Q: What does r²SCAN+U give for CoZn₂O₄ in P4₁22?
A: The G is 69.2 GPa, the Young's modulus (Y) is 185 GPa, the transverse contraction ratio is 0.33, the density ρ is 5.97 g/cc, the bulk modulus of elasticity is 185 GPa and the elastic anisotropy (universal index) is 0.38.